DFT results

DFT-PBEsol run on GdAg2In in Fm-3m, +4.5% shear strain between [110] and [001] finished: net magnetic moment μ = 1.8 μB/atom
r2SCAN+rVV10 run on Mg3ZnTe4 in P-43m finished: effective static dielectric constant seen by a point charge = 8.0
r2SCAN with HSE06 band edges run on beta-Zn2P2O7, europium-for-zinc substitution finished: emission FWHM at 300 K for hole capture in charge state 0 = 0.60 eV
DFT (r2SCAN) run on CuAl in Pm-3m finished: unscreened Drude plasma energy = 7.34 eV, lowest plasmon energy = 16.52 eV, −Re(ε)/Im(ε) at a wavelength of 633 nm = 0.63, absorptance averaged over the solar spectrum in the opaque limit = 24 %, luminous transmittance T_lum for a 10 nm thin film = 10 %, mean imaginary dielectric constant ε₂ due to interband transitions at wavelengths of 800 to 2500 nm = 49
DFT (r2SCAN) run on NaCuC2 in P4/mmm, (110)-oriented surface, 13.1 Å thick finished: surface ionization energy = 5.2 eV
DFT (r2SCAN) run on LiCeZrN3 in P21/m finished: EFG tensor eigenvalue Vzz for Zr = 8.12 ×10²¹ V/m², quadrupole asymmetry parameter for zirconium = 0.15, abs(CQ) for Zr = 34.6 MHz, highest ν_NQR(Zr) = 10.3 MHz
DFT (r2SCAN) run on Sr5Zn2Al in I4/mcm finished: net magnetic moment μ = 0.0 μB/atom
BEEF-vdW run on SrCd2F6 in C2/m (remark: doubtful: it includes the strain energy of another functional's geometry) finished: heat of formation = -2.9 eV/atom
DFT (r2SCAN) run on Sr2PtGa10 in I4/mmm finished: reflectivity (450 nm) = 59 %, reflectivity (550 nm) = 56 %, reflectivity (633 nm) = 55 %, reflectivity (650 nm) = 55 %
r2SCAN+rVV10 run on Na2AgP in Cmcm finished: heat of formation = -0.4 eV/atom
DFT (r2SCAN) run on ErS2 in P21/c finished: effective mass of electrons = 0.37 mₑ
DFT (r2SCAN) run on Pd2AgAu3 in P4/mmm finished: Pd 4d orbital occupancy per atom = 9.4, normalized first moment of the occupied Pd 4d projected density of states about EF = -2.06 eV, Ag 4d orbital occupancy per atom = 9.9, normalized first moment of the occupied Ag 4d projected density of states about EF = -4.59 eV, Au 5d orbital occupancy per atom = 9.7, normalized first moment of the occupied Au 5d projected density of states about EF = -4.12 eV
Boltzmann equation in r2SCAN run on GaP, temperature: 600 finished: average lattice thermal conductivity at 600 K from the Boltzmann transport equation with r2SCAN = 42.35 W/(m K), r2SCAN BTE phonon thermal conductivity κph in the direction of poorest heat conduction at 600 K = 42.35 W/(m K), lattice thermal conductivity anisotropy ratio κ_max/κ_min at 600 K (BTE, r2SCAN) = 1.00, average relative linewidth ⟨Γ/ω⟩ at 600 K from the r2SCAN phonon Boltzmann equation = 1.38 %
DFT (r2SCAN) run on Nb2CoB2 in Immm finished: interband part of Im ε(ω) at a photon energy of 3 eV = 17, interband part of Im ε(ω) at a photon energy of 5 eV = 12
hybrid DFT (HSE06) run on CsZnBr3 in C2/m, (001) surface, 11.6 Å film finished: conduction band minimum below the vacuum level = 2.0 eV
r2SCAN+rVV10 run on La4P3S in Cmmm finished: V/N = 27 A^3/atom
r2SCAN with HSE06 band edges run on ZnBe3Se4 in P-43m, fluorine-for-selenium substitution finished: E_ZPL (hole capture, initial charge -1) = 1.92 eV, reorganisation energy λ for hole capture by a centre of charge -1 = 0.83 eV, mean phonon energy ħω for hole capture at q = -1 = 37 meV, classical nonradiative hole-trapping barrier (defect charge -1 before capture) = 0.36 eV, PL peak position for radiative hole capture by the -1 charge state = 1.09 eV, emission FWHM at 300 K for hole capture in charge state -1 = 0.53 eV
hybrid DFT (HSE06) run on GaGeAsSe in P63mc finished: calculated smallest valence-to-conduction band separation at the same k-point = 1.47 eV
r2SCAN+rVV10 run on Cs2Se3 in Cmc21 finished: hole effective mass along the c axis = 2.1 mₑ, hole effective mass along [100] = 3.3 mₑ, hole effective mass along [010] = 12 mₑ
r2SCAN+rVV10 run on RbNbSe2 in P63/mmc, elements: metals finished: lowest E_f (antisite pair) = 7.12 eV
r2SCAN+U run on PbCoHBP2O9 in P-1 finished: ΔE to next VB (same spin) = 0.10 eV
HSE06 with spin–orbit coupling run on BaGa2SiS6 in P1, free carriers (electrons) finished: maximum PF/τ at 300 K = 7.0 ×10¹⁰ W/(m K² s), maximum PF/τ at 600 K = 21 ×10¹⁰ W/(m K² s), maximum PF/τ at 900 K = 36 ×10¹⁰ W/(m K² s)
r2SCAN+rVV10 run on amorphous germanium-tellurium-selenium (19 at.% Ge, 73 at.% Te and 8 at.% Se) (remark: a learned potential made the glass; this method failed its lab check; its conductivities tend to be low) finished: vibrational thermal conductivity at 100 K in the Allen–Feldman model = 0.115 W/(m K), vibrational thermal conductivity at 150 K in the Allen–Feldman model = 0.118 W/(m K), vibrational thermal conductivity at 200 K in the Allen–Feldman model = 0.120 W/(m K), vibrational thermal conductivity at 250 K in the Allen–Feldman model = 0.120 W/(m K), vibrational thermal conductivity at 400 K in the Allen–Feldman model = 0.121 W/(m K), vibrational thermal conductivity at 500 K in the Allen–Feldman model = 0.121 W/(m K)
DFT (r2SCAN) run on TlBa2LaO5 in Cmc21 finished: Tl 6s orbital occupancy per atom = 0.9, occupied Tl 6s band centre relative to the VBM = -5.19 eV, Tl 6p orbital occupancy per atom = 0.8, occupied Tl 6p band centre relative to the VBM = -2.46 eV, Ba 5p orbital occupancy per atom = 5.9, occupied Ba 5p band centre relative to the VBM = -10.71 eV
DFT (r2SCAN) run on Hf8C2O in C2/m finished: net magnetic moment μ = 0.0 μB/atom
DFT (r2SCAN) run on CrTi4N5 in I4/mmm (remark: metallic, and in good metals electrons carry most of the heat) finished: bulk modulus divided by modulus of rigidity = 1.46, longitudinal elastic wave velocity (vl) = 9.95 km/s, transverse sound velocity = 5.96 km/s, mean sound speed = 6.59 km/s, θD = 930 K, minimum phonon thermal conductivity = 2.7 W/(m K)
MACE-MPA-0 (machine-learned potential) run on TiAu2 in I4/mmm, under biaxial strain of -1.5% in the (110) plane finished: energy relative to the unstrained structure = 9.514 meV per atom, half-trace of the in-plane stress tensor (compression negative) = -6.054 GPa
DFT (r2SCAN) run on CaNb2O(P4O13)(P2O7) in C2/m finished: heat of formation = -2.6 eV/atom
DFT (r2SCAN) run on NpH3 in P63/mmc finished: density = 9.66 g/cm³; vs expt.: NpH3 (P-3c1): density 9.64 g/cm³ (298 K)
r2SCAN+rVV10 with HSE06 band edges run on CsNb4Br11 in Pmma, sulfur-for-bromine substitution, 4j position, fractional coordinates 0.09, 0.5, 0.22, at the defect's most favourable allowed chemical potentials finished: defect formation energy at the valence band maximum (q = +1) = 0.50 eV, defect formation energy at the valence band maximum (q = 0) = 0.55 eV, defect formation energy at the valence band maximum (q = -1) = 1.43 eV
DD-RSH-CAM run on rhombohedral LaAlO3, oxygen vacancy defect (remark: further charges may be stable) finished: emission FWHM at 300 K for hole capture in charge state +1 = 0.71 eV
r2SCAN+U run on Y2CoTiO6 in P21/c, calculated at 600 K finished: lattice thermal conductivity = 2.6 W/(m K), lattice thermal conductivity without isotope scattering = 2.6 W/(m K), κL at 100 nm grain size = 2.3 W/(m K), lattice component of thermal diffusivity = 0.78 mm²/s, volumetric heat capacity at constant volume = 3.40 MJ/(m³ K), anharmonic phonon linewidth as a percentage of phonon frequency (weighted by heat capacity) = 5.7